- LaRhGe3 in I4mm, No. 107: PBE cell volume V (Z = 2) 202.4 Å³
- Li2BrCl in P4/mmm, No. 123: PBE cell volume V 76.33 Å³, number of formula units Z 1
- FeScRuO5 in C2/m, No. 12: r2SCAN+U cell volume V (32 atoms) 358.4 Å³, volume per atom 11.20 Å³
- RhCoNi2Cu2 in Cm, No. 8: r2SCAN (remark: doubtful) cell volume V 139.3 Å³, number of atoms in the cell 12
- In4Cr3FeO8 in R-3m, No. 166: PBE+U cell volume V (hexagonal axes, 48 atoms) 641.3 Å³
- NiRh3O8 in Fmmm, No. 69: r2SCAN cell volume V 1928 Å³, number of atoms in the cell 192
- AlB3P4 in Pmm2: PBE+D4 cell volume V 135.5 Å³, number of atoms in the cell 8
- lanthanum gallate (LaGaO3) in Pm-3m, No. 221: MACE-MPA-0 (machine-learned potential) cell volume V 59.86 Å³, number of formula units Z 1